Computed values

## NbSi5Mo2Ru4 (space group I4/mmm)
r2SCAN+SOC results
volume of the conventional unit cell: 322.2 Å³
number of formula units Z: 2